First-principles data

ZrTiSi (space group I4/mmm) by DFT-LDA → unit-cell volume (Z = 4) 199.7 Å³
YMnB2 (space group Pnma) by r2SCAN meta-GGA → unit-cell volume 199.4 Å³, number of formula units Z 4
Ti3Au4Zn2 (space group C2/m, no. 12) by r2SCAN meta-GGA → unit-cell volume 293.6 Å³, number of formula units Z 2
FeIn2S4 (iron indium sulfide) (space group I-4, no. 82) by r2SCAN meta-GGA → unit-cell volume 342.1 Å³, number of atoms in the cell 14
KInClBr (space group P4mm, no. 99) by MACE-MPA-0 (machine-learned potential) → unit-cell volume 123.8 Å³, number of formula units Z 1
HfS2 (hafnium disulfide) (space group P63mc, no. 186) by PBE+D3(BJ) (remark: doubtful) → unit-cell volume 130.9 Å³, number of formula units Z 2
MgRuPb2O6 (space group C2/m, no. 12) by DFT (PBEsol) → unit-cell volume (20 atoms) 243.2 Å³
BaZrS3 (barium zirconium sulfide) (space group R-3c, no. 167) by HSE06 hybrid DFT → unit-cell volume (hexagonal axes) 748.9 Å³, number of atoms in the cell 30
GeBi2S2Te2 (space group Pmm2, no. 25) by DFT (PBEsol) → unit-cell volume (14 atoms) 409.3 Å³
LaGaO3 (lanthanum gallate) (space group P63/mmc, no. 194) by SevenNet-0 (machine-learned potential) → unit-cell volume (10 atoms) 144.3 Å³, volume per atom 14.43 Å³
CdHgSSe (space group R3m, no. 160) by DFT (PBEsol) → unit-cell volume (hexagonal axes) 321.9 Å³, number of formula units Z 3, volume per atom 26.82 Å³
La2Ru2I (space group P63/mmc, no. 194) by DFT (PBEsol) → unit-cell volume 277.5 Å³, number of formula units Z 2
cubic BaFeO3 (space group Pm-3m) by r2SCAN meta-GGA → unit-cell volume 61.21 Å³, number of atoms in the cell 5, volume per atom 12.24 Å³
KTlPdCl3Br (space group Pm) by HSE06 hybrid DFT → unit-cell volume (Z = 1) 227.5 Å³
C2H5NCl (space group C2/m) by r²SCAN+D4 → unit-cell volume 382.0 Å³, number of atoms in the cell 36, volume per atom 10.61 Å³
Y3AlAs4 (space group R3m, no. 160) by SevenNet-0 (machine-learned potential) → unit-cell volume (hexagonal axes) 758.4 Å³, number of atoms in the cell 24, volume per atom 31.60 Å³
(NH4)2Mn(SO4)F3 (space group P21/c) by r²SCAN+U+rVV10 → unit-cell volume 705.3 Å³, number of atoms in the cell 76
NdNiSi (space group P4/nmm, no. 129) by r²SCAN+rVV10 → unit-cell volume (Z = 2) 113.4 Å³
PtPd2NiSi4 (space group Pm, no. 6) by DFT (PBEsol) → unit-cell volume (Z = 2) 224.0 Å³, volume per atom 14.00 Å³
Rb2K2TiSiF12 (space group P-3m1, no. 164) by r2SCAN meta-GGA → unit-cell volume 266.2 Å³, number of formula units Z 1
Mg3Zn3GeSe8 (space group C2/m, no. 12) by r2SCAN meta-GGA → unit-cell volume 623.1 Å³, number of atoms in the cell 30
HgNbO3 (space group P-3, no. 147) by r²SCAN+rVV10 → unit-cell volume 180.6 Å³, number of formula units Z 2
Li2TeSeO6F2 (space group Cm, no. 8) by r²SCAN+D4 → unit-cell volume (Z = 2) 335.1 Å³
TiGeSi (space group C2/c, no. 15) by PET-MAD-S 1.6 (machine-learned potential) → unit-cell volume (12 atoms) 177.9 Å³, volume per atom 14.83 Å³